{"formula": "NbTaMo₄", "sg": "No. 35", "xc": "SevenNet-l3i5 (machine-learned potential)", "unit cell volume [Å³]": 199.0, "number of atoms in the cell": 12, "volume per atom [Å³]": 16.59}